Computed values

We ran PET-OMat (a learned potential that was trained on PBE), at its own relaxed structure and not DFT's on alpha-BeH<sub>2</sub> in Ibam and found that its unit-cell volume (36 atoms) is 279.4 Å³ and its volume per atom is 7.760 Å³.